At the r2SCAN meta-GGA level, orthorhombic SrCu3Ga2 [Cmcm, orthorhombic] shows a magnetic moment per formula unit of 0.00 μB. At the r2SCANh level, Bi4O7 [P-1] shows a net magnetic moment of 0.00 μB/formula unit. According to r2SCAN meta-GGA, CaCuH3 [Pm-3m] has a total spin moment of 0.00 μB/formula unit. At the r2SCAN meta-GGA level, rhombohedral Ra4GdIr3O12 [R-3m, rhombohedral] shows a net moment per formula unit of 0.00 μB. According to HSE06 hybrid DFT, Li2SrP4O12 [P1] has a total magnetic moment of 0.00 μB per formula unit. At the HSE06 hybrid DFT level, rhombohedral Sc2FeVO6 [R3, rhombohedral] (remark: another spin order may be lower) shows a total spin moment per formula unit of 7.0 μB. According to HSEsol, orthorhombic Fe5Ir7 [Cmmm, orthorhombic] (remark: not the ground state) has a net magnetic moment per f.u. of 18.40 Bohr magnetons. At the r2SCAN meta-GGA level, orthorhombic Y3Ni4Ga4 [Immm, orthorhombic] shows a total spin moment of 0.43 μB per formula unit.